Simulation summary

YHfZn17 (R3m); r2SCAN meta-GGA; real part of the dielectric constant at a wavelength of 633 nm: 2.9; dielectric loss factor ε″ at 633 nm wavelength: 30
Zn3Ni2Y2 (C2/m); r2SCAN meta-GGA; real part of the dielectric constant at a wavelength of 633 nm: -3.8; dielectric loss factor ε″ at 633 nm wavelength: 17
Al3Pt2PdZr3 (P-62m); r2SCAN meta-GGA; real part of the dielectric constant at a wavelength of 633 nm: 5.4; dielectric loss factor ε″ at 633 nm wavelength: 33
MoPa2Si2 (P4/mbm); r2SCAN meta-GGA; real part of the dielectric constant at a wavelength of 633 nm: -0.78; dielectric loss factor ε″ at 633 nm wavelength: 26
Cu8AgSe6 (R-3); r2SCAN meta-GGA; real part of the dielectric constant at a wavelength of 633 nm: 4.7; dielectric loss factor ε″ at 633 nm wavelength: 3.7
ZnAgMg2 (P4/mmm); r2SCAN meta-GGA; real part of the dielectric constant at a wavelength of 633 nm: -30; dielectric loss factor ε″ at 633 nm wavelength: 15
NbMnO4 (I-4m2); r2SCAN+U; real part of the dielectric constant at a wavelength of 633 nm: 3.7; dielectric loss factor ε″ at 633 nm wavelength: 2.9
CuCaGe3 (C2/m); r2SCAN meta-GGA; real part of the dielectric constant at a wavelength of 633 nm: 0.20; dielectric loss factor ε″ at 633 nm wavelength: 21
InVTi2 (P4/mmm); r2SCAN meta-GGA; real part of the dielectric constant at a wavelength of 633 nm: 13; dielectric loss factor ε″ at 633 nm wavelength: 19
NiY4TeSe2 (P2/m); r2SCAN+rVV10; real part of the dielectric constant at a wavelength of 633 nm: 3.3; dielectric loss factor ε″ at 633 nm wavelength: 7.5
Co4Hf4Si7 (I4/mmm); r2SCAN meta-GGA; real part of the dielectric constant at a wavelength of 633 nm: 4.4; dielectric loss factor ε″ at 633 nm wavelength: 17
ZnNiGe (F-43m); r2SCAN meta-GGA; real part of the dielectric constant at a wavelength of 633 nm: -4.8; dielectric loss factor ε″ at 633 nm wavelength: 8.4
Zn12Cu5La2 (R-3m); r2SCAN meta-GGA; real part of the dielectric constant at a wavelength of 633 nm: -7.5; dielectric loss factor ε″ at 633 nm wavelength: 17
BiSn2In (P4/mmm); r2SCAN+rVV10; real part of the dielectric constant at a wavelength of 633 nm: -29; dielectric loss factor ε″ at 633 nm wavelength: 21
Sn3Pd12Nb (P4/mmm); r2SCAN meta-GGA; real part of the dielectric constant at a wavelength of 633 nm: -4.5; dielectric loss factor ε″ at 633 nm wavelength: 37
Zr2Cu2Al3 (Cmcm); r2SCAN meta-GGA; real part of the dielectric constant at a wavelength of 633 nm: -2.3; dielectric loss factor ε″ at 633 nm wavelength: 16
Ga2RhMn (P4/mmm); r2SCAN meta-GGA; real part of the dielectric constant at a wavelength of 633 nm: -0.17; dielectric loss factor ε″ at 633 nm wavelength: 15
Al2Ag4Sc3 (C2/m); r2SCAN meta-GGA; real part of the dielectric constant at a wavelength of 633 nm: -6.0; dielectric loss factor ε″ at 633 nm wavelength: 12
Sc5GaS4 (I4/m); r2SCAN meta-GGA; real part of the dielectric constant at a wavelength of 633 nm: -0.01; dielectric loss factor ε″ at 633 nm wavelength: 13
PtMgSi (Pnma); r2SCAN meta-GGA; real part of the dielectric constant at a wavelength of 633 nm: -9.0; dielectric loss factor ε″ at 633 nm wavelength: 16
Sn2CuHf6 (P-62m); r2SCAN meta-GGA; real part of the dielectric constant at a wavelength of 633 nm: 0.66; dielectric loss factor ε″ at 633 nm wavelength: 21
Zn4Au3Rh (P4/mmm); r2SCAN meta-GGA; real part of the dielectric constant at a wavelength of 633 nm: -16; dielectric loss factor ε″ at 633 nm wavelength: 13
IrMnY (Imma); r2SCAN meta-GGA; real part of the dielectric constant at a wavelength of 633 nm: -1.3; dielectric loss factor ε″ at 633 nm wavelength: 21
AuInTe (P3m1); r2SCAN+rVV10; real part of the dielectric constant at a wavelength of 633 nm: -3.7; dielectric loss factor ε″ at 633 nm wavelength: 22